First-principles data

formula, space group, theory, result
ScBe2P2, P-3m1, PBE, cell volume V (5 atoms) 70.60 Å³
discandium trisulfide, C2/m, r2SCAN, cell volume V (20 atoms) 425.8 Å³
Cs3LiPb4, Cmcm, r2SCAN, cell volume V 1379 Å³; number of formula units Z 4; volume per atom 43.10 Å³
Mg3Zn5O8, Cm, rigid-ion Morse (force field), cell volume V 377.2 Å³; number of formula units Z 2; volume per atom 11.79 Å³
Ga4P3N, Pm-3m, HSE06, cell volume V (Z = 1) 120.4 Å³
BiMn2O5, Pbam, PBEsol, cell volume V (32 atoms) 360.6 Å³
Ba2Pb, P4/nmm, PBE, cell volume V (6 atoms) 282.7 Å³; volume per atom 47.11 Å³
MgCd2Sc3Ta3, Fmm2, PET-OMat-S (machine-learned potential), cell volume V 738.2 Å³; number of formula units Z 4
BaMg2Ga2N4, P4/m, r2SCAN, cell volume V (Z = 2) 240.7 Å³; volume per atom 13.37 Å³
HfMoO4, C2/m, r2SCAN+U, cell volume V 145.6 Å³; number of formula units Z 2
PdNiSi2, Pmc21, PBEsol, cell volume V (Z = 2) 105.3 Å³
LaFeSi2, Cmcm, MACE-MPA-0 (machine-learned potential), cell volume V 290.1 Å³; number of atoms in the cell 16
Ag2ZnAsS4, I-42m, HSE06, cell volume V (Z = 2) 359.8 Å³
Cs2PaSe3, Cmcm, r2SCAN, cell volume V (Z = 4) 1016 Å³
germanium(II) selenide, Cmcm, LDA, cell volume V (Z = 4) 167.8 Å³
TiNbN2, P-6m2, MACE-MPA-0 (machine-learned potential), cell volume V 41.51 Å³; number of atoms in the cell 4